{"compound": "C7H4OClF", "space_group": "P21/c", "method": "HSE06+D3", "unit cell volume (Z = 4) [Å³]": 664.7, "volume per atom [Å³]": 11.87}
{"compound": "SnMg4GeSi2N8", "space_group": "P1", "method": "LDA", "unit cell volume [Å³]": 185.0, "number of formula units Z": 1}
{"compound": "Ca3SiO5", "space_group": "P-43m", "method": "r²SCAN+rVV10", "unit cell volume (9 atoms) [Å³]": 121.2}
{"compound": "Ba2CaB2Se5S", "space_group": "P1", "method": "PET-OMAD-S (machine-learned potential)", "unit cell volume (Z = 1) [Å³]": 285.8}
{"compound": "PbSiO3", "space_group": "Pm-3m", "method": "r2SCAN", "unit cell volume [Å³]": 51.15, "number of atoms in the cell": 5, "volume per atom [Å³]": 10.23}
{"compound": "Zr2GaAl3", "space_group": "R-3m", "method": "r2SCAN", "unit cell volume (hexagonal axes) [Å³]": 312.2, "number of formula units Z": 3}
{"compound": "YNi7Al4", "space_group": "Pm", "method": "r²SCAN+rVV10", "unit cell volume (12 atoms) [Å³]": 155.2}
{"compound": "ZrGe2SiO8", "space_group": "P3", "method": "SevenNet-0 (machine-learned potential)", "unit cell volume (Z = 1) [Å³]": 242.2}